Simulation summary

| formula | symmetry | method | result | measured |
|---|---|---|---|---|
| Hg2NaO4Tc | #119 | r2SCAN+rVV10 shifted to the HSE06 gap | refractive index extrapolated to infinite wavelength 2.10; electronic dielectric constant 4.41; refractive index at 589 nm 2.28; birefringence Δn at long wavelengths 0.034; birefringence (λ = 589 nm) 0.090; optical absorption edge at 1 μm⁻¹ (direct transitions only) 2.29 eV | - |
| KCr(CO3)(PO4) | P21 | r2SCAN+U shifted to the HSE06 gap | refractive index extrapolated to infinite wavelength 1.85; electronic dielectric constant 3.42; refractive index at 589 nm 2.01; birefringence Δn at long wavelengths 0.250; birefringence (λ = 589 nm) 0.327; optical absorption edge at 1 μm⁻¹ (direct transitions only) 2.39 eV | - |
| Cl6Rb2RhTl | #225 | r2SCAN+rVV10 shifted to the HSE06 gap | refractive index extrapolated to infinite wavelength 2.19; electronic dielectric constant 4.80; refractive index at 589 nm 2.56; optical absorption edge at 1 μm⁻¹ (direct transitions only) 2.45 eV; calculated blueshift of the absorption onset from the bandgap 0.01 eV; optical absorption edge at 10 μm⁻¹ (direct transitions only) 2.52 eV | - |
| Ba2Cl6Fe | #14 | r2SCAN+U+rVV10 shifted to the HSE06 gap | refractive index extrapolated to infinite wavelength 1.79; electronic dielectric constant 3.22; refractive index at 589 nm 1.82; birefringence Δn at long wavelengths 0.029; birefringence (λ = 589 nm) 0.031; V_d 40 | - |
| Ti3O5(OH)2 | C2/m | r2SCAN+rVV10 shifted to the HSE06 gap | refractive index extrapolated to infinite wavelength 2.02; electronic dielectric constant 4.08; refractive index at 589 nm 2.08; birefringence Δn at long wavelengths 0.108; birefringence (λ = 589 nm) 0.115; V_d 25 | - |
| LiBe2AlSe4 | I-42m | r2SCAN shifted to the HSE06 gap | refractive index extrapolated to infinite wavelength 2.29; electronic dielectric constant 5.23; refractive index at 589 nm 2.37; birefringence Δn at long wavelengths 0.015; birefringence (λ = 589 nm) 0.019; V_d 21 | - |
| Cs2Mg(SeO4)2·6H2O | P21/c | r2SCAN shifted to the HSE06 gap | refractive index extrapolated to infinite wavelength 1.55; electronic dielectric constant 2.39; refractive index at 589 nm 1.56; birefringence Δn at long wavelengths 0.010; birefringence (λ = 589 nm) 0.010; V_d 63 | size of the birefringence = 0.0058 (monoclinic Tutton's salt, single crystal, at 589 nm) |
| CrFe2Mn3O24P6 | #1 | r2SCAN+U shifted to the HSE06 gap | refractive index extrapolated to infinite wavelength 1.92; electronic dielectric constant 3.68; refractive index at 589 nm 2.09; birefringence Δn at long wavelengths 0.080; birefringence (λ = 589 nm) 0.146; optical absorption edge at 1 μm⁻¹ (direct transitions only) 2.14 eV | - |